First-principles data

We ran r²SCAN on yttrium fluorosulfide (YSF) (#166) (at T = 600 K) and found that its Λ_median of heat-carrying phonons is 12 nm, its median group velocity of heat-carrying phonons is 2.9 km s⁻¹ and its thermal-conductivity-weighted median phonon lifetime is 3.5 ps. We ran r²SCAN on In2O3 (Pbcn) (+0.75% uniaxial strain along [010]) and found that its energy difference ΔE with respect to the unstrained lattice is 0.464 meV/atom and its σ_uniaxial (tensile > 0) is 1.614 GPa. We ran r²SCAN on ErNi2Al3 (#191) and found that its average QTAIM charge of Er is 1.58 e, its average QTAIM charge of Ni is -2.56 e and its average QTAIM charge of Al is 1.18 e. We ran r²SCAN on C15 LaRu2 (remark: The state that began with all its spins parallel has moments of quite other sizes, and lies 0.56 meV per spin above this order in r2SCAN, which is far less than in the model. So its spins don't follow the model, and none of these values can be relied on) and found that its antiferromagnetic ordering temperature is 200 K, its T_ord (mean field) is 282 K and its magnon bandwidth is 372 meV. We ran r²SCAN on Mg5Hf3 (#123) and found that its width of the photon-energy range with hyperbolic dispersion is 0.00 eV and its average imaginary part of the interband relative permittivity (800–2500 nm) is 64. We ran HSE06 + spin-orbit coupling on conduction-band electrons in Mg2Ir5SiB2 (#127) and found that its absolute Seebeck coefficient S(T = 600 K) at doping level N = 1e+18 cm⁻³ is 7 μV/K, its absolute Seebeck coefficient S(T = 600 K) at doping level N = 1e+19 cm⁻³ is 7 μV/K and its absolute Seebeck coefficient S(T = 600 K) at doping level N = 1e+21 cm⁻³ is 11 μV/K. When C6H14N4O2 (#15) is calculated with r2SCAN+rVV10, the ΔH_f is -0.39 eV/atom. When a (21-30) slab of Ca2RhAl3 (#194) is calculated with r²SCAN, the electron work function is 3.31 eV. When C32H30Ag2N4O8 (#2) is calculated with HSE06, the theoretical bandgap is 2.75 eV. When Zr2CoRhSb2 (#6) is calculated with r2SCAN shifted to the HSE06 gap, the long-wavelength index of refraction is 3.95, the optical permittivity ε_opt is 15.6, the RI at 589 nm is 5.23, the Δn(λ → ∞) is 0.015, the birefringence (λ = 589 nm) is 0.065 and the lowest photon energy with direct absorption coefficient α_dir ≥ 1 μm⁻¹ is 1.99 eV. When Gd(HF)(BF4)2F (#11) is calculated with r²SCAN, the ΔH_f is -3.26 eV/atom. We ran r2SCAN+rVV10 on La4GeS2 (Cmcm) and found that its electric field gradient V_zz at Ge is -7.31 ×10²¹ V/m², its asymmetry parameter η of the Ge EFG tensor is 0.55, its abs(C_Q) for Ge is 34.6 MHz and its highest zero-field quadrupole resonance frequency of the Ge nuclei is 5.63 MHz. We ran r2SCAN+rVV10 on chloroform (CHCl3) (#62) and found that its conduction-band effective mass along c is 1.0 m0, its b-axis electron effective mass is 1.2 m0 and its electron effective mass along the a axis is 4.6 m0. When BaMgSb (#139) is calculated with HSE06, the lowest Γ-point phonon frequency excluding acoustic modes (imaginary reported as negative) is 53.09 cm-1. We ran r2SCAN+rVV10 on Rb2Ba3Br8 (C2/m) and found that its minimum Ba–Br interatomic distance is 3.16 Å and its minimum Rb–Br interatomic distance is 3.41 Å. We ran r²SCAN on Sn5C4O (#71) (+3% (001) biaxial strain) and found that its volume is 14.5 Å^3/atom. We ran r²SCAN on ZnTiAs2O6 (#6) and found that its hull distance is 75 meV/atom, its cohesion energy is 4.80 eV/atom and its mass per unit volume is 4.38 g/cm3. When CuZrS2 (#156) is calculated with the RPA on formation and cohesion (on r2SCAN's orbitals) (remark: from hcp Zr), the formation energy in the random phase approximation is -1.15 eV/atom. We ran r²SCAN on the Mössbauer signal from 119Sn nuclei in Sc2SnC (#166) and found that its Sn IS vs. CaSnO3 or SnO2 is 2.22 mm/s, its Mössbauer quadrupole splitting of tin is 3.09 mm/s, its electric field gradient V_zz at Sn is -37.3 ×10²¹ V/m² and its asymmetry parameter η of the Sn EFG tensor is 0.00. We ran r²SCAN on NbFe2Ni (P4/mmm) and found that its electric field gradient V_zz at Ni is -1.44 ×10²¹ V/m², its asymmetry parameter η of the Ni EFG tensor is 0.00, its abs(C_Q) for Ni is 5.64 MHz and its highest zero-field quadrupole resonance frequency of the Ni nuclei is 2.82 MHz. When NaBaYWO6 (#216) is calculated with HSE06, the theoretical minimum direct band gap is 3.968 eV. When Ca2BN (#62) is calculated with r²SCAN, the ΔH_f is -0.81 eV/atom. When Ni5Al3 (Cmmm) (+2% biaxial strain in the (100) plane, other dimensions held) is calculated with PBEsol, the lowest Γ-point phonon frequency excluding acoustic modes (imaginary reported as negative) is 114.6 cm-1. We ran r²SCAN on NbPtAu (#63) and found that its R(450 nm) is 51 %, its R(550 nm) is 51 %, its R(633 nm) is 57 % and its R(650 nm) is 58 %. We ran r2SCAN+rVV10 on palladium thiophosphate (Pd3P2S8) (#164) and found that its ΔH_f is -0.38 eV/atom. When C12H16Te2 (#4) is calculated with r2SCAN+rVV10, the C 2p orbital occupancy per atom is 3.2, the centre of gravity of the occupied C 2p states with respect to the top of the valence band is -5.38 eV, the H 1s orbital occupancy per atom is 0.7, the centre of gravity of the occupied H 1s states with respect to the top of the valence band is -5.79 eV, the Te 5s orbital occupancy per atom is 1.8 and the centre of gravity of the occupied Te 5s states with respect to the top of the valence band is -10.25 eV. When K5UO6 (#12) is calculated with HSE06, the magnitude of the largest O magnetic moment within atomic spheres is 0.16 μB. We ran r2SCAN+U on manganese sesquioxide (Mn2O3) (#60) and found that its theoretical bandgap is 1.29 eV. In experiments on Mn2O3 (ζ, perovskite, P-1), the band gap is 0.45 eV (direct). We ran r2SCAN+rVV10 on Tl2O (P63/mmc) and found that its exfoliation energy is 23.2 meV/Å² and its exfoliation energy without dispersion correction is 7.6 meV/Å². We ran HSE06 on K2Sm2IrO7 (#167) and found that its optical permittivity ε_opt is 4.54, its index of refraction (n) is 2.13, its birefringence magnitude is 0.146, its normal-incidence reflectance below the band gap is 0.131 and its optical polarizability is 22.4 Å³ per formula unit. When RbTl2VBr6 (#148) is calculated with r2SCAN+U+rVV10, the μ_0M is 0.068 T. We ran r²SCAN on the (110) surface of AuGa (Pnma) (4.7 Å film) and found that its E_surf is 0.82 J/m^2.